r2SCAN meta-GGA run on GaZrPd2 [Pmmn, #59] finished: Pd 4d orbital occupancy per atom = 9.2, DOS-weighted average of E − EF over occupied Pd 4d states = -3.72 eV, Zr 4d orbital occupancy per atom = 2.9, DOS-weighted average of E − EF over occupied Zr 4d states = -2.85 eV, Ga 4s orbital occupancy per atom = 1.2, DOS-weighted average of E − EF over occupied Ga 4s states = -6.99 eV
r2SCAN+rVV10 run on In2Sn2S5 [C2/m], 119Sn Mössbauer spectrum finished: Sn IS vs. CaSnO3 or SnO2 = 3.31 mm/s, quadrupole splitting (QS) at the Sn site = 0.66 mm/s, main component Vzz of the EFG tensor at Sn = -7.95 ×10²¹ V/m², Sn quadrupolar asymmetry parameter ηQ = 0.09